Calculated properties

Within DFT-HSE06, TlYS2 (space group R-3m) is found to have a calculated direct band gap of 3.26 eV, a calculated Eg^SOC of 1.92 eV and a calculated Eg^dir (with SOC) of 3.13 eV.
Within r²SCAN+rVV10 and r²SCAN, CdGaSbTe (space group R3m, no. 160) is found to have an elastic tensor component C11 of 80.4 GPa, an elastic tensor component C12 of 30.6 GPa, an elastic tensor component C13 of 28.8 GPa, an elastic tensor component C33 of 96.6 GPa, an elastic tensor component C44 of 19.1 GPa and an elastic tensor component C14 of -6.6 GPa.
TiPdSb (space group Pnma) was studied in DFT-r2SCAN, where its free-carrier plasma frequency equals 1.29 eV, its √⟨v_F²⟩ equals 1.79 ×10⁵ m/s, its ρ0 × λ equals 56.8 ×10⁻¹⁶ Ω m², its lowest plasma frequency ωp equals 1.02 eV, its ωp,max equals 1.52 eV and its best-axis ρλ equals 43.0 ×10⁻¹⁶ Ω m².
Manganese incorporated on the scandium sublattice in YScO3 (space group Pnma, no. 62) was studied in r²SCAN with HSE06 band edges (remark: further charges may be stable), where its no. of unpaired e⁻ (charge +1) equals 3, its no. of unpaired e⁻ (charge 0) equals 4 and its no. of unpaired e⁻ (charge -1) equals 5.
MoAsTe2 (space group P-3m1) was studied in r²SCAN+rVV10, where its shear modulus μ equals 27 GPa and its Young modulus equals 65 GPa.
Within AFQMC, InO (space group I4/mmm, no. 139) is found to have an atomization energy per atom of 4.202 eV per atom.
Within DFT-HSE06, Cs3Ge2BO7 (space group C2/c, no. 15) is found to have a calculated bandgap of 5.57 eV.
Within DFT-r2SCAN, La2Ir3PtSb4 (space group P-4m2, no. 115) is found to have a Fermi-level density of states g(EF) in the presence of SOC of 0.60 per eV per atom.
The (110) face of Mg3Zn2Sn (space group P4/mmm, no. 123) (t_film = 9.4 Å) was studied in DFT-PBEsol, where its DOS within ~0.2 eV of EF equals 0.375 states/eV per atom.
C12H16FeN2O8 (space group P-1) was studied in r²SCAN+rVV10, where its energy above the ground-state hull equals 149 meV/atom, its atomization energy per atom equals 4.84 eV per atom and its mass density equals 1.87 g/cm^3.
YCuMg14O16 (space group P4/mmm, no. 123) was studied in r²SCAN shifted to the HSE06 gap, where its ordinary index no at 589 nm (E ⊥ c) equals 1.75 and its index of refraction along c at a wavelength of 589 nm equals 1.77.
Cs2HgZn3F12 (space group C2/m) was studied in DFT-r2SCAN, where its 2p-projected electron count per F site in the occupied bands equals 5.7 and its F 2p-band center vs. EF (occupied states) equals -2.61 eV.
In2Tl2Al3Bi7 (space group R3m, no. 160) was studied in SevenNet-0 (machine-learned potential), where its average volume per atom equals 38.0 Å3/atom.
Within r²SCAN+rVV10, MgGa2GeO6 (space group R-3, no. 148) is found to have a median energy of optical transitions of 11.16 eV.
Within DFT-r2SCAN, Co2AuGe4 (space group R-3m, no. 166) is found to have a Fermi-level density of states of 0.42 per eV per atom.
Ni2NbBO6 (space group Pnma, no. 62) (at a temperature of 300 K) was studied in r²SCAN+U, where its κL equals 9.5 W/(m K), its isotopically pure lattice thermal conductivity equals 9.7 W/(m K), its lattice thermal conductivity at a grain size of 100 nm equals 5.4 W/(m K), its thermal diffusivity of the lattice equals 3.3 mm²/s, its isochoric heat capacity per unit volume equals 2.90 MJ/(m³ K) and its specific-heat-weighted anharmonic phonon linewidth in percent of frequency equals 1.4.